Simulation summary

Calculations on Mg₄VRh₅ (#123) with r²SCAN yield a volume of 14.5 Å³/atom.